Simulation summary

Compound	Space group	Functional	Cell volume (Z = 2) [Å³]
CaY2As2	No. 127	DFT (PBE)	246.0